DFT results

## Sn3Ge3Si2 (R3m)
PET-MAD-S 1.6 (machine-learned potential) results
volume of the conventional unit cell (hexagonal axes): 635.9 Å³
number of formula units Z: 3

## Y4MnO7 (C2/m)
PBE+U results
volume of the conventional unit cell (Z = 2): 327.8 Å³
volume per atom: 13.66 Å³